Task: estimate the HSE result for orthorhombic dibarium silicate (Pnma).
Answer: cell volume V (28 atoms) 448.6 Å³ and volume per atom 16.02 Å³

Task: estimate the rev-vdW-DF2 result for Lu3C2 (P-3m1).
Answer: cell volume V 92.67 Å³ and number of formula units Z 1